- GaAlTe2 (P-6m2): r2SCAN+rVV10 hydrostatic pressure coefficient of the energy gap -228 meV/GPa, calculated volume deformation potential of the band gap aV 4.99 eV, calculated aV (lowest direct gap) 0.64 eV, bulk modulus B 21.9 GPa
- ZnNiGaO4 (zinc nickel gallium oxide) (No. 15): r2SCAN+U shifted to the HSE06 gap long-wavelength index of refraction 2.27, ion-clamped dielectric constant 5.15, refractive index at 589 nm 2.64, long-wavelength Δn 0.218, birefringence at 589 nm 0.197, direct absorption onset at α = 1 μm⁻¹ 2.22 eV
- YCuOSe (P4/nmm), at 5 GPa: PET-OMat-S (machine-learned potential) (remark: without LO-TO splitting) highest optical phonon frequency at Γ 532 cm-1
- 27R-carborundum, +0.8% biaxial strain in the (0001) plane: vdW-DF2 calculated direct band gap 3.654 eV; vs experimental value: unstrained SiC (3C, F-43m): smallest direct gap 6.0 eV (298 K)
- rubidium tetrabromoaurate(III) (RbAuBr4) (No. 14): r2SCAN+rVV10 elastic tensor component C11 24.1 GPa, elastic tensor component C12 11.4 GPa, elastic tensor component C13 11.2 GPa, elastic tensor component C22 19.5 GPa, elastic tensor component C23 10.5 GPa, elastic tensor component C33 20.5 GPa
- ZnGeAs2 (P-4m2), at 300 K: r2SCAN frequency at 50% cumulative lattice thermal conductivity 51 cm-1, frequency at 90% cumulative lattice thermal conductivity 112 cm-1
- GeO2 (P3121), Fe migration by the interstitial mechanism, α-quartz, charge +2, unpaired electrons: 4: r2SCAN migration energy along [0 0 1] 0.11 eV, upper bound on the 3D migration barrier 1.37 eV
- Y-Au-Al compound YAu2Al3 (No. 12): r2SCAN small-sphere absorption in water over the 400–700 nm range 14 μm²/μm³, small-sphere absorption in water over the 700–1350 nm range 5.8 μm²/μm³